| Crystal | Space group | Method | Result |
|---|---|---|---|
| stannite Cu2CdGeSe4 | I-42m | PET-OMat-S+D3(BJ) (machine-learned potential) | unit cell volume (Z = 2) 365.8 Å³ |
| Ag2ScSe6Sr2Y | Cm | GGA-PBEsol | unit cell volume 584.8 Å³; number of formula units Z 2; volume per atom 24.37 Å³ |